Simulation summary

Calculations on MgIn2As2 (space group P63/mmc) with r2SCAN yield an energy above the convex hull of 62 meV per atom, a cohesive energy (E_coh) of 2.86 eV atom⁻¹, a DOS(EF) of 0.07 per eV per atom, a γ_band of 0.85 mJ/(mol K²) and a calculated density of 5.40 g/cm³.

Calculations on monoclinic As₂BiLa₆S₃ (space group C2/m) with r²SCAN+rVV10 yield an energy above the convex hull of 41 meV per atom, a cohesive energy (E_coh) of 5.65 eV atom⁻¹, a DOS(EF) of 0.39 per eV per atom, a γ_band of 11.0 mJ/(mol K²), a calculated density of 6.27 g/cm³ and a spin-orbit-corrected formation energy per atom of -2.039 eV atom⁻¹.

Calculations on orthorhombic BiSn₃V₁₂ (space group Pmmm) with r2SCAN yield an energy above the convex hull of 55 meV per atom, a cohesive energy (E_coh) of 4.32 eV atom⁻¹, a DOS(EF) of 0.83 per eV per atom, a γ_band of 31.2 mJ/(mol K²), a calculated density of 7.93 g/cm³ and a spin-orbit-corrected formation energy per atom of -0.055 eV atom⁻¹.

Calculations on tetragonal Ag₂CaInS₄ (space group I4̄2m) with r2SCAN yield an energy above the convex hull of 72 meV per atom, a cohesive energy (E_coh) of 3.61 eV atom⁻¹, a DOS(EF) of 0.16 per eV per atom, a γ_band of 2.96 mJ/(mol K²) and a calculated density of 4.69 g/cm³.

With r2SCAN, we obtain for Mg4PdAu3 (space group R-3m) an energy above the convex hull of 0.0 meV per atom, a cohesive energy (E_coh) of 3.29 eV atom⁻¹, a DOS(EF) of 0.24 per eV per atom, a γ_band of 4.56 mJ/(mol K²), a calculated density of 9.68 g/cm³ and a spin-orbit-corrected formation energy per atom of -0.648 eV atom⁻¹.

With r2SCAN, we obtain for orthorhombic Al₆Co₅Ir (space group Cmmm) an energy above the convex hull of 12 meV per atom, a cohesive energy (E_coh) of 4.98 eV atom⁻¹, a DOS(EF) of 0.17 per eV per atom, a γ_band of 4.7 mJ/(mol K²), a calculated density of 7.60 g/cm³ and a spin-orbit-corrected formation energy per atom of -0.615 eV atom⁻¹.

With r2SCAN, we obtain for monoclinic Al₇Y₃Zn₄ (space group C2/m) an energy above the convex hull of 17 meV per atom, a cohesive energy (E_coh) of 3.55 eV atom⁻¹, a DOS(EF) of 0.38 per eV per atom, a γ_band of 12.5 mJ/(mol K²) and a calculated density of 4.63 g/cm³.

Calculations on orthorhombic MnTiV (space group Amm2) with r2SCAN yield an energy above the convex hull of 59 meV per atom, a cohesive energy (E_coh) of 4.29 eV atom⁻¹, a DOS(EF) of 0.71 per eV per atom, a γ_band of 5.01 mJ/(mol K²) and a calculated density of 5.99 g/cm³.

Calculations on Y2CoAl3 (space group P63/mmc) with r2SCAN yield an energy above the convex hull of 12 meV per atom, a cohesive energy (E_coh) of 4.44 eV atom⁻¹, a DOS(EF) of 0.50 per eV per atom, a γ_band of 7.08 mJ/(mol K²) and a calculated density of 4.66 g/cm³.

With r2SCAN, we obtain for VWMo (space group Cm) an energy above the convex hull of 7 meV per atom, a cohesive energy (E_coh) of 6.20 eV atom⁻¹, a DOS(EF) of 0.49 per eV per atom, a γ_band of 3.51 mJ/(mol K²), a calculated density of 12.3 g/cm³ and a spin-orbit-corrected formation energy per atom of -0.101 eV atom⁻¹.

With r2SCAN, we obtain for SrZn2Ga3 (space group P6/mmm) an energy above the convex hull of 126 meV per atom, a cohesive energy (E_coh) of 2.48 eV atom⁻¹, a DOS(EF) of 0.33 per eV per atom, a γ_band of 4.62 mJ/(mol K²) and a calculated density of 6.06 g/cm³.

With r2SCAN, we obtain for tetragonal InRh₄SnZn₂ (space group P4/mmm) an energy above the convex hull of 0.0 meV per atom, a cohesive energy (E_coh) of 4.34 eV atom⁻¹, a DOS(EF) of 0.16 per eV per atom, a γ_band of 2.96 mJ/(mol K²), a calculated density of 10.81 g/cm³ and a spin-orbit-corrected formation energy per atom of -0.539 eV atom⁻¹.